At the DFT (r2SCAN) level, diniobium carbide (P-3m1, No. 164) ((10-10) plane strained biaxially by +2.4%) shows an atomic volume of 14.5 Å^3/atom.
According to r²SCAN+rVV10, PaOI2 (R3m, No. 160) has an unsigned on-site spin magnetic moment (Pa, w/ SOC) of 0.59 μB and a total spin magnetization with SOC of 0.95 μB per formula unit.
At the DFT (r2SCAN) level, Na2Pb(SeO4)2 (R-3m, No. 166) shows an n-type DOS effective mass of 0.70 m_0, an effective density of states for electrons at room temperature of 1.5e+19 cm⁻³, an energy separation to the next conduction band of 0.52 eV, an effective mass of holes of 2.3 m_0, a valence band DOS mass of 9.1 m_0 and a Nv at room temperature of 6.9e+20 cm⁻³.
According to SCAN+rVV10, MgYAu2Zn2 (P-3m1, No. 164) has a formation energy of -0.75 eV per atom.
According to DFT (r2SCAN), YMoAlC (C2/c) has an atomic volume of 16.2 Å^3/atom.
At the DFT (r2SCAN) level, Ca2Pd5Al2Sn (P4/mbm, No. 127) shows a worst-axis ρ0λ of 20.9 ×10⁻¹⁶ Ω m².
According to DFT (r2SCAN), the (110) EuCu4Al8 surface (I4/mmm, No. 139) (outermost layer half a layer of EuCu2, subsurface 2 Al) has a surface relaxation Δz of the outer Cu atoms (relative to the slab center, outward positive) of -0.33 angstrom and a surface relaxation Δz of the outer Eu atoms (relative to the slab center, outward positive) of 0.12 angstrom.
At the DFT (r2SCAN) level, yttrium carbonate (I2_13, No. 199) shows an Y 4d orbital occupancy per atom of 1.1, an yttrium 4d band centre (filled states only, valence band top at zero) of -2.91 eV, a C 2p orbital occupancy per atom of 1.4, a carbon 2p band centre (filled states only, valence band top at zero) of -5.21 eV, an O 2p orbital occupancy per atom of 4.7 and an oxygen 2p band centre (filled states only, valence band top at zero) of -2.49 eV.
According to DFT (r2SCAN), La6Rh3Au (P2_1/m, No. 11) has a density of electronic states at εF of 0.57 per eV per atom.
At the r²SCAN+rVV10 shifted to the HSE06 gap level, ordered RaTe0.75Se0.25 (Cmmm, No. 65) shows a refractive index extrapolated to infinite wavelength of 2.26, a high-frequency dielectric constant ε∞ of 5.12, a real part of the complex refractive index at 589 nm of 2.44, a double refraction at long wavelengths of 0.002, an optical anisotropy Δn (589 nm) of 0.002 and a direct-transition absorption onset at α = 1 × 10⁴ cm⁻¹ of 2.80 eV.
At the Boltzmann equation in r²SCAN, with Cd's mass set to 200.6 level, Cd2ZnTe3 (Imm2, No. 44) (temperature: 300, grain: 50, mass of: Cd, mass: 200.6) shows a direction-averaged κL (50 nm grains, 300 K, r²SCAN phonon BTE, one element's mass changed) of 1.25 W/(m K).
According to hybrid DFT (HSE06), Al at the Ge position (Al_Ge) (8-fold site) in PdNi5PtGe4 (P3m1, No. 156) (sublattice concentration 1/12) has a density of states N(E) averaged over approximately EF ± 0.4 eV of 0.348 states/eV per atom.
According to DFT (r2SCAN), Sc5Au2Si2 (Cmce, No. 64) has a zz component of the Si electric-field-gradient tensor in its principal axis system of 2.18 ×10²¹ V/m² and a Si quadrupolar asymmetry parameter ηQ of 0.45.
At the HSE06+D3(BJ) level, a neutral H vacancy defect (Vac_H) (site 2 of 3) in LiH3NI (P2_1, No. 4) (relative to the pure elements, supercell of 48 atoms) (remark: doubtful: it includes the strain energy of another functional's geometry) shows a defect formation energy of 2.70 eV.
According to DFT-PBEsol, InAl3Sb3As (P3m1, No. 156) has a second-order elastic constant C44 of 21.46 GPa, a Hill-averaged Poisson ratio of 0.291, a Vickers hardness (empirical model) of 3.897 GPa, an aggregate compressional wave velocity VP of 4.376 km/s, a polycrystalline transverse sound velocity of 2.377 km/s and a Debye temperature from elastic constants of 257.3 K.
At the DFT (r2SCAN) level, DyAuIn (P-62m, No. 189) shows a mass density of 11.62 g/cm³, a decomposition energy ΔEd (compound minus competing phases) of -63 meV atom⁻¹ and an electronic density of states at the Fermi level N(EF) of 0.33 per eV per atom.
According to hybrid DFT (HSE06), Ti3NiCu8 (P-3m1, No. 164) has a density of states N(E) averaged over approximately EF ± 0.4 eV of 0.541 states/eV per atom.
At the r²SCAN+rVV10 level, CoPt3Bi8 (P2/m, No. 10) shows a worst-axis ρ0λ of 32.9 ×10⁻¹⁶ Ω m².
At the DFT (r2SCAN) level, Er2Co2Al (Immm, No. 71) (remark: metallic, and in good metals electrons carry most of the heat) shows a bulk/shear modulus ratio of 2.63, a longitudinal elastic wave velocity (vl) of 3.94 km/s, a transverse elastic wave velocity vt of 1.98 km/s, a Debye sound velocity vD of 2.22 km/s, a Debye temperature (ΘD) of 252 K and a minimal lattice thermal conductivity (k_min) of 0.64 W/(m K).
According to hybrid DFT (HSE06), B migration by the interstitial mechanism in BeO (P63mc) (wurtzite, charge -1) has a migration barrier in the (0 0 1) plane of 0.78 eV.
At the r²SCAN+U level, Sr2Co2O5 (Ima2) shows a real part of the dielectric function at 633 nm of 5.9 and an optical dielectric constant (imaginary part, 633 nm) of 1.5.
According to MACE-MPA-0 (machine-learned potential), ZrCoGe (P6_3/mmc, No. 194) has a bulk modulus B0 of 139 GPa.
According to DFT (r2SCAN), SrNi3 (R-3m) (remark: metallic, and in good metals electrons carry most of the heat) has a bulk/shear modulus ratio of 2.15, a longitudinal elastic wave velocity (vl) of 4.54 km/s, a transverse elastic wave velocity vt of 2.43 km/s, a Debye sound velocity vD of 2.72 km/s, a Debye temperature (ΘD) of 308 K and a minimal lattice thermal conductivity (k_min) of 0.76 W/(m K).
According to LDA+U, Mg2CdZnTe4 (P-4m2, No. 115) (+3% biaxial (110) strain at constant perpendicular cell length) has a theoretical min. direct gap of 1.213 eV.